First-principles data

Q: What does r²SCAN+rVV10 give for Pnna GeAsSe(001) on C2/c LuNbO4(010)?
A: The work of separation is 0.411 J/m², the shortest distance across is 3.01 Å and the interface dipole is -0.330 eV.

Task: estimate the r²SCAN+rVV10 result for a PbF2(110)/CuInSe2(110) stack.
Answer: work of separation 0.582 J/m², shortest distance across 2.12 Å and interface dipole -0.995 eV

Task: estimate the r²SCAN+rVV10 result for a Cu(001)/NaTaO3(120) stack (remark: this method failed a lab check: a work of adhesion's change between two substrates).
Answer: work of separation 0.780 J/m², work of adhesion (at most twice the metal's surface energy) 0.783 J/m² and contact angle 128 degrees

Q: What does r²SCAN+rVV10 give for a MgSb2O6(001)/CaWO4(101) stack?
A: The work of separation is 1.19 J/m², the shortest distance across is 2.06 Å and the interface dipole is 1.82 eV.

Q: What does r²SCAN+rVV10 give for a Nb3Au(100)/RuO2(100) stack?
A: The work of separation is 5.47 J/m², the shortest distance across is 1.97 Å and the contact potential is -1.93 eV.

Q: What does r²SCAN+rVV10 give for a ZnTe(110)/Cu2ZnGeSe4(101) stack?
A: The work of separation is 0.62 J/m², the shortest distance across is 2.42 Å and the interface dipole is -0.33 eV.

Q: What does r²SCAN+rVV10 give for a Pt(001)/LiF(001) stack (remark: this method failed a lab check: a work of adhesion's change between two substrates)?
A: The work of separation is 0.470 J/m², the work of adhesion (at most twice the metal's surface energy) is 0.470 J/m² and the contact angle is 144 degrees.

Task: estimate the r²SCAN+rVV10 result for R-3m PtCoO2(01-12) on R-3m NaScO2(0001) (remark: this method failed a lab check: work of separation).
Answer: work of separation 0.620 J/m²